First-principles data

When Pd3Se4 in Fd-3m, No. 227 is calculated with r2SCAN meta-GGA, the V/N is 20.9 Å³/atom.
When Sr2RhZn2 in C2/m is calculated with r2SCAN meta-GGA, the electric field gradient V_zz at Rh is -3.74 ×10²¹ V/m² and the rhodium electric field gradient (EFG) asymmetry parameter is 0.47.
When CuBaBr3 in P2_1/c, No. 14 is calculated with r²SCAN+rVV10 shifted to the HSE06 gap, the n (E ∥ a, λ = 589 nm) is 1.93, the b-axis refractive index at 589 nm is 1.96 and the refractive index along c* at a wavelength of 589 nm is 1.97.
We ran HSE06 + spin-orbit coupling on electrons in ScInSe2 in R3m and found that its highest power factor normalised by the relaxation time at room temperature is 14 ×10¹⁰ W/(m K² s), its highest power factor normalised by the relaxation time at 600 K is 43 ×10¹⁰ W/(m K² s) and its highest power factor normalised by the relaxation time at 900 K is 69 ×10¹⁰ W/(m K² s).
When Ag2Rh2Ba7 in P-1, No. 2 is calculated with r2SCAN meta-GGA, the N(E_F) is 0.55 per eV per atom.
We ran MN12-SX on Sr2Ge in Fm-3m, No. 225 and found that its calculated E_g (direct) is 0.860 eV.
When a H-site vacancy in pectolite (NaCa2Si3O9H) is calculated with r²SCAN with HSE06 band edges, the (+/0) defect level above the top of the valence band is 0.51 eV, the (+/0) defect level below the bottom of the conduction band is 6.25 eV, the (0/−) defect level above the top of the valence band is 1.85 eV and the (0/−) defect level below the bottom of the conduction band is 4.90 eV.
We ran r²SCAN+rVV10 on LaAtBr2 in P2_1/m, No. 11 and found that its formation energy relative to the convex hull is 1 meV/atom, its ρ is 6.21 g/cc and its E_form (SOC) is -1.979 eV atom⁻¹.
We ran r²SCAN+rVV10 on Bi2Y4AsTe in P2/m, No. 10 and found that its (ρλ)_max (worst transport axis) is 30.9 ×10⁻¹⁶ Ω m².
We ran r2SCAN meta-GGA on Y2C in P-3m1 and found that its ρ is 4.48 g/cc, its energy relative to competing phases is 21 meV/atom, its cohesion energy is 5.68 eV atom⁻¹ and its electronic DOS g(E_F) is 0.59 per eV per atom.
When MnO2F4 in P-1, No. 2 is calculated with r²SCAN+rVV10, the shear modulus is 11.9 GPa, the elastic modulus is 30.7 GPa, the lateral contraction ratio ν is 0.29, the ρ is 3.08 g/cc, the K is 16.7 GPa and the elastic anisotropy index Aᵁ is 6.8.
When Ca2Ag3RuO6 in C2/m is calculated with r2SCAN meta-GGA, the Ru–O nearest-neighbor distance is 1.97 Å, the Ag–O nearest-neighbor distance is 2.06 Å and the Ca–O nearest-neighbor distance is 2.32 Å.
We ran r²SCAN+rVV10 on MnTaN in P4/nmm (partner: MgO(001)) and found that its W_adh with MgO(001) (DFT, r²SCAN+rVV10) is 2.03 J m-2, its W_ad/W_coh with MgO(001) (r²SCAN+rVV10) is 0.68 and its r2SCAN+rVV10 interface energy with MgO(001) is 0.72 J m-2.
When WOsGe in F-43m is calculated with HSE06 hybrid DFT, the formation energy from the elements is -0.02 eV atom⁻¹.
We ran r²SCAN with HSE06 band edges on an Ag-site vacancy in ZnAgPS4 in Pna2_1, No. 33 (remark: further charges may be stable) and found that its (+/0) defect level above the top of the valence band is 0.41 eV, its (+/0) defect level below the bottom of the conduction band is 2.98 eV, its (0/−) defect level above the top of the valence band is 0.52 eV and its (0/−) defect level below the bottom of the conduction band is 2.87 eV.
When PtTeIBr in P2_1/m, No. 11 is calculated with r²SCAN+rVV10 shifted to the HSE06 gap, the n (λ = 589 nm, E at 3° to a) is 4.53, the b-axis refractive index at 589 nm is 5.41 and the index of refraction at 589 nm almost perpendicular to the ab-plane is 5.64.
When amorphous Ga–Hf–O (37.2 at.% Ga, 2.4 at.% Hf and 60.5 at.% O) is calculated with r2SCAN meta-GGA (remark: a learned potential made the glass), the static dielectric constant is 11.623.
When RhPtCuS4 in Imma, No. 74 is calculated with r2SCAN meta-GGA, the electron effective mass along the b axis is 0.39 mₑ, the electron effective mass along a is 0.47 mₑ and the conduction-band effective mass along c is 0.61 mₑ.
We ran r²SCAN with HSE06 band edges on a P-on-Ga antisite in CuPt-type In0.5Ga0.5P (in the growth regime where the defect forms most readily) and found that its formation energy (charge +2, Fermi level at VBM) is 0.50 eV, its formation energy (charge +1, Fermi level at VBM) is 1.05 eV, its formation energy (charge 0, Fermi level at VBM) is 1.89 eV, its formation energy (charge -1, Fermi level at VBM) is 3.56 eV and its formation energy (charge -2, Fermi level at VBM) is 5.37 eV.
When a native S interstitial in ordered ZnSe0.25S0.75 in R3m, No. 160 is calculated with r²SCAN with HSE06 band edges, the (+/0) defect level above the top of the valence band is 0.19 eV, the (+/0) defect level below the bottom of the conduction band is 2.53 eV, the (0/2−) defect level above the top of the valence band is 2.71 eV and the (0/2−) defect level below the bottom of the conduction band is 0.01 eV.
We ran r2SCAN meta-GGA on U4PSe3 in P2/m, No. 10 and found that its (ρλ)_max (worst transport axis) is 111 ×10⁻¹⁶ Ω m².
We ran r2SCAN meta-GGA on the (20-1) surface of La2Y3Pd2 in C2/m (ending in La over La and, on the other side, ending in Y over Pd) and found that its mean surface excess energy per unit area is 0.90 J m-2 and its mean surface stress (f_xx + f_yy)/2 (tension positive) is 0.4 N/m.
When LaTl2CsI6 in R3, No. 146 is calculated with r²SCAN+rVV10, the formation energy relative to the convex hull is 76 meV/atom, the cohesion energy is 3.15 eV atom⁻¹, the ρ is 4.82 g/cc and the E_form (SOC) is -1.259 eV atom⁻¹.
We ran HSE06 + spin-orbit coupling on the Hg0.5Cd0.3125Mg0.1875Te/Cd0.5625Mg0.4375S0.125Te0.875 heterojunction, coherently strained to (001)-oriented Cd0.8125Mg0.1875Te and found that its conduction band discontinuity ΔE_c (positive if higher in Cd0.5625Mg0.4375S0.125Te0.875) is 0.638 eV, its valence band discontinuity ΔE_v (positive if higher in Hg0.5Cd0.3125Mg0.1875Te) is 0.389 eV, its calculated band gap of Hg0.5Cd0.3125Mg0.1875Te is 0.715 eV and its calculated band gap of Cd0.5625Mg0.4375S0.125Te0.875 is 1.742 eV.
When SnMnGeO5 in C2/c, No. 15 is calculated with r²SCAN+U, the antiferromagnetic-to-paramagnetic transition temperature is 9.4 K, the molecular-field ordering temperature is 14 K, the θ_CW is -14 K, the magnon band width is 1.4 meV, the largest spin-wave velocity is 0.86 km/s and the spin-wave velocity along the slowest direction is 0.45 km/s.
When tetragonal Al2S3(0 0 1) surface (terminated by 2 S over 2 Al) is calculated with r2SCAN meta-GGA, the out-of-plane displacement of outer sulfur atoms (positive away from the slab centre) is 0.10 Å.
We ran r2SCAN meta-GGA on Rh3Ni3Sc2B4 in Cmmm, No. 65 and found that its mean bond length at the Ni site for 4-fold coordination is 2.127 Å.
When Bi2CoRhO6 in P21/c is calculated with r²SCAN+U, the (ρλ)_max (worst transport axis) is 96.4 ×10⁻¹⁶ Ω m² and the spin polarization P of the electric current is 98 %.
We ran HSE06 hybrid DFT on Zn3ScAlO6 in R3m and found that its calculated smallest direct band-gap energy E_g,dir is 3.90 eV and its calculated E_gap with SO coupling is 3.88 eV.
When Zn3GdAs3 in P6_3/mmc, No. 194 is calculated with r2SCAN meta-GGA, the V/N is 21.5 Å³/atom.
We ran r2SCAN meta-GGA on ScMg2Zn in I4/mmm and found that its ρ is 3.27 g/cc, its energy relative to competing phases is 12 meV/atom, its cohesion energy is 2.42 eV atom⁻¹ and its electronic DOS g(E_F) is 0.40 per eV per atom.
We ran r2SCAN meta-GGA on a neutral O vacancy in Nd2GeO5 in P21/c (site 4e at 0.39 0.71 0.52, O-rich) and found that its ΔE_f without atomic relaxation is 4.28 eV and its net magnetic moment change without the 4f contribution is 0.0 μB.